Task: estimate the DFT (r2SCAN) result for Ti2ZnO (Cmcm).
Answer: conventional cell volume 199.6 Å³, number of formula units Z 4 and volume per atom 12.47 Å³

Q: What does DFT (PBEsol) give for Pb2HgSnTe4 (P2/m)?
A: The unit-cell volume (Z = 1) is 249.3 Å³ and the volume per atom is 31.16 Å³.

Q: What does hybrid DFT (HSE06) give for Mg2Cr3O8 (P63mc)?
A: The cell volume V (26 atoms) is 268.1 Å³ and the volume per atom is 10.31 Å³.

Task: estimate the hybrid DFT (HSE06) result for KNa2YBrCl5 (P1).
Answer: cell volume 296.6 Å³ and number of atoms in the cell 10